Compound, Space group, Theory, Result
MgRhPuO₆, No. 163, DFT (r2SCAN), total magnetic moment 0.00 μB per formula unit
Ti₃VIn₂N₂, No. 156, DFT (r2SCAN), total magnetic moment per formula unit 0.00 μB
Li₂ScHfN₃, No. 160, DFT (r2SCAN), total spin moment 0.00 μB/formula unit
Mn₃In₂F₈, No. 12, r²SCAN+U+rVV10, total magnetic moment per formula unit 0.00 μB